Calculated properties

## Ti3TcZn (I4mm)
r2SCAN results
magnetic moment: 0.00 μB per formula unit

## FeAs2O6 (P-31m)
r2SCAN results
magnetic moment: 0.00 μB per formula unit

## GdBiO3 (P21/m)
r2SCAN results
magnetic moment: 0.00 μB per formula unit

## C28H26N4NiO10 (P-1)
r2SCAN+rVV10 results
magnetic moment: 2.00 μB per formula unit

## FeBr3 (R-3)
LDA results
magnetic moment: 0.00 μB per formula unit

## Mg3Ga2S6 (R3)
HSE06 results
magnetic moment: 0.00 μB per formula unit

## Tm3ScS6 (R3)
r2SCAN results
remark: 4f moments left out
magnetic moment: 0.00 μB per formula unit

## NbRh (Amm2)
r2SCAN results
magnetic moment: 0.00 μB per formula unit

## HfGeF6 (Fm-3m)
r2SCAN0 results
magnetic moment: 0.00 μB per formula unit

## SrCuF4 (I4/mcm)
r2SCAN+D3(BJ) results
remark: other calculations of this phase find no net moment
magnetic moment: 1.00 μB per formula unit

## alpha-USi2
revPBE+D3 results
remark: in its own antiferromagnetic order
magnetic moment: 0.00 μB per formula unit

## RbPaO3 (Pm-3m)
r2SCAN results
magnetic moment: 0.00 μB per formula unit

## Ta5VIrAu (Pmm2)
r2SCAN results
magnetic moment: 0.99 μB per formula unit

## LaRh3 (R-3m)
r2SCAN results
magnetic moment: 0.00 μB per formula unit

## Ca4RhZn3 (Pmm2)
r2SCAN results
magnetic moment: 0.00 μB per formula unit

## BaSrCu4O4 (I-4m2)
r2SCAN results
magnetic moment: 0.00 μB per formula unit

## MnAg7AuCu2 (Cm)
PBEsol results
remark: another spin order may be lower
magnetic moment: 4.09 μB per formula unit

## ZnMoF6 (I4/mmm)
TASK results
remark: another spin order may be lower
magnetic moment: 2.0 μB per formula unit

## RhCo4 (R-3m)
LDA results
remark: another spin order may be lower
magnetic moment: 6.6 μB per formula unit

## BaSrO2 (P63/mmc)
HSE06 results
magnetic moment: 0.00 μB per formula unit

## Nd2TiO3S2 (Immm)
r2SCAN results
remark: 4f moments left out
magnetic moment: 0.00 μB per formula unit

## Li2Cd29Sn2Te32 (P-4m2)
r2SCAN results
magnetic moment: 0.00 μB per formula unit

## Ir2Co (C2/m)
optPBE-vdW results
remark: other calculations of this phase find no net moment
magnetic moment: 1.70 μB per formula unit

## KSnBr3 (R3c)
r2SCAN+rVV10 results
magnetic moment: 0.00 μB per formula unit

## Eu3In2P4 (Pnnm)
RPBE results
magnetic moment: 20.93 μB per formula unit

## Sc9Mg3O2 (P-3m1)
r2SCAN results
magnetic moment: 0.58 μB per formula unit

## Sc5Ir2Ga5 (Immm)
r2SCAN results
magnetic moment: 0.00 μB per formula unit

## KMnOBr2 (P4/mbm)
r2SCAN+rVV10 results
magnetic moment: 0.00 μB per formula unit

## MnAlGe (Imm2)
r2SCAN results
magnetic moment: 0.00 μB per formula unit

## PdTiO4 (P2/c)
r2SCANh results
magnetic moment: 0.00 μB per formula unit

## CrNbO4 (I-4m2)
LDA results
magnetic moment: 2.93 μB per formula unit

## CsOsF6 (R-3m)
OFR2 results
remark: other calculations of this phase find no net moment
magnetic moment: 3.00 μB per formula unit